Crystal; Symmetry; Theory; Remark; Result
V2(OH)2BrCl; P3m1, #156; r²SCAN+U+rVV10; -; "electrons per atom (filled shells, V 3d) 3.5; band centre from the valence band top (filled shells, V 3d) -0.92 eV; electrons per atom (filled shells, O 2p) 5.1; band centre from the valence band top (filled shells, O 2p) -5.41 eV; electrons per atom (filled shells, H 1s) 0.3; band centre from the valence band top (filled shells, H 1s) -8.00 eV"
Ca2Ir4Ga3Al; P-4m2, #115; r²SCAN; -; "elastic constant (C11) 178 GPa; elastic constant (C12) 86.7 GPa; elastic constant (C13) 121 GPa; elastic constant (C33) 187 GPa; elastic constant (C44) 34.9 GPa; elastic constant (C66) 43.4 GPa"
(112) KSbTeO6 surface; Imma, #74; r²SCAN; may be polar; surface energy 1.22 J/m2
WNbGe2Si2; Cm, #8; PBEsol; -; volume 14.6 Å³/atom